DFT results

PBE+D3 run on InNa2AgO2 in No. 107 finished: unit cell volume = 209.0 Å³, number of formula units Z = 2, volume per atom = 17.42 Å³
r2SCAN meta-GGA run on NbVN in No. 129 finished: unit cell volume (6 atoms) = 69.84 Å³
DFT (PBE) run on YInN2 in P4/mmm finished: unit cell volume = 56.32 Å³, number of formula units Z = 1
MACE-MPA-0 (machine-learned potential) run on NaBi3 in No. 221 finished: unit cell volume = 122.2 Å³, number of formula units Z = 1
HISS run on IrRh7 in No. 225 finished: unit cell volume (32 atoms) = 429.7 Å³
r2SCAN meta-GGA run on Ta3W5 in No. 155 finished: unit cell volume (hexagonal axes, Z = 3) = 406.2 Å³
r²SCAN+rVV10 run on Sr2SeBr2 in No. 164 finished: unit cell volume (Z = 1) = 168.4 Å³
SCAN run on IrPdCuAl in No. 216 finished: unit cell volume = 208.2 Å³, number of formula units Z = 4
r2SCAN meta-GGA run on magnesium metatitanate (MgTiO3) in No. 99 finished: unit cell volume (5 atoms) = 61.95 Å³, volume per atom = 12.39 Å³
PET-MAD-S 1.6 (machine-learned potential) run on CuInSn6 in R-3 (remark: doubtful: it relaxed to a cell whose proportions differ from the given one's by over 8%) finished: unit cell volume (hexagonal axes, 24 atoms) = 624.6 Å³
HSE06 hybrid DFT run on Au2PbSb2 in C2/m finished: unit cell volume (Z = 2) = 251.4 Å³, volume per atom = 25.14 Å³
PET-OMAD-S (machine-learned potential) run on BeCd2ZnTe4 in R3m finished: unit cell volume (hexagonal axes, 24 atoms) = 708.5 Å³